Task: estimate the DFT-PBEsol result for BaPdHgGa (R3m).
Answer: lowest Γ-point phonon frequency excluding acoustic modes (imaginary reported as negative) 66.20 cm-1

Q: What does DFT-PBEsol give for Be3HgTe4 (P-43m)?
A: The calculated smallest direct gap is 0.952 eV.

Q: What does r²SCAN with HSE06 band edges give for interstitial Sm in SmOF (R-3m) (in the growth that favours it most)?
A: The formation energy (charge +3, Fermi level at VBM) is -8.02 eV, the formation energy (charge +2, Fermi level at VBM) is -4.29 eV, the formation energy (charge 0, Fermi level at VBM) is 4.78 eV and the formation energy (charge -1, Fermi level at VBM) is 10.13 eV.

Task: estimate the r²SCAN+rVV10 result for PbSe(110) on a Ca2SiO4(100) substrate.
Answer: separation work 0.70 J/m², shortest interatomic distance across the interface 2.41 Å and interface dipole Δ 2.26 eV

Q: What does r²SCAN+rVV10 give for LiAlI4 (I-4)?
A: The volume per atom is 38.3 Å³/atom.

Q: What does r²SCAN+rVV10 give for a configurationally random alloy of Fe0.25Ge0.75Se2 (I-42d)?
A: The formation energy from the elements is -0.23 eV atom⁻¹.

Q: What does hybrid DFT (HSE06) give for H in an interstitial position in LaAgOS (P4/nmm) (remark: The perfect crystal gains by a distortion that a defect or a carrier set off in another calculation, so it is probably unstable at 0 K, and these numbers are for the undistorted form)?
A: The E(+/-) - E_VBM is 1.82 eV and the E_CBM - E(+/-) is 0.55 eV.

Task: estimate the DFT (r2SCAN) result for LiNbO3-type MgSnO3 (absolute temperature 600 K).
Answer: a-axis phonon thermal conductivity κph 7.3 W/mK, LTC along the b-axis 7.3 W/mK and c-axis phonon thermal conductivity kph 9.0 W/mK

Task: estimate the DFT (r2SCAN) result for LiFePt6 (Fm-3m).
Answer: shortest Fe–Pt bond length 2.73 Å and shortest Li–Pt bond length 2.73 Å

Q: What does DFT (r2SCAN) give for Mn2Al3 (I4/mmm)?
A: The orbital-resolved DOS at EF for Mn 3d (eV⁻¹ per Mn atom) is 0.47 and the orbital-resolved DOS at EF for Al 3p (eV⁻¹ per Al atom) is 0.18.

Task: estimate the DFT (r2SCAN) result for weberite-type Nd3NbO7 (Cmcm) (remark: 4f levels left out).
Answer: calculated bandgap 3.28 eV

Q: What does DFT (r2SCAN) give for LuCuS2 (Pnma)?
A: The average atomic basin volume of lutetium from Bader analysis is 13.6 Å^3, the average atomic basin volume of copper from Bader analysis is 13.2 Å^3 and the average atomic basin volume of sulfur from Bader analysis is 26.0 Å^3.

Q: What does DFT (r2SCAN) give for a (111) slab of Sr(IO3)2 (Pa-3) (against: SiC) (remark: about 2.1 eV less on a face of like energy)?
A: The surface ionisation potential from a semi-local functional is 6.79 eV and the semilocal electron affinity χ = E_vac − EC is 2.37 eV.

Q: What does HSE06 + SOC give for Sn2TeSe6 (C2/m)?
A: The σ/τ (undoped, best-conducting axis, 300 K) is 4.6e-05 ×10¹⁸ per Ω m s, the σ/τ (undoped, best-conducting axis, 600 K) is 0.037 ×10¹⁸ per Ω m s, the σ/τ (undoped, best-conducting axis, 900 K) is 0.42 ×10¹⁸ per Ω m s, the relaxation-time-normalized conductivity at 300 K (undoped, second-highest principal value) is 3e-05 ×10¹⁸ per Ω m s, the relaxation-time-normalized conductivity at 600 K (undoped, second-highest principal value) is 0.031 ×10¹⁸ per Ω m s and the relaxation-time-normalized conductivity at 900 K (undoped, second-highest principal value) is 0.41 ×10¹⁸ per Ω m s.

Task: estimate the DFT (r2SCAN) result for CaGaF5 (C2/c).
Answer: second-order elastic constant C44 40.8 GPa, second-order elastic constant C55 61.1 GPa, second-order elastic constant C66 20.2 GPa, second-order elastic constant C15 58.9 GPa, second-order elastic constant C25 -20.1 GPa and second-order elastic constant C35 -22.6 GPa

Task: estimate the DFT (r2SCAN) result for ScMg4 (I4/mmm).
Answer: second-order elastic constant C11 71.0 GPa, second-order elastic constant C12 19.4 GPa, second-order elastic constant C13 41.2 GPa, second-order elastic constant C33 44.6 GPa, second-order elastic constant C44 52.3 GPa and second-order elastic constant C66 32.6 GPa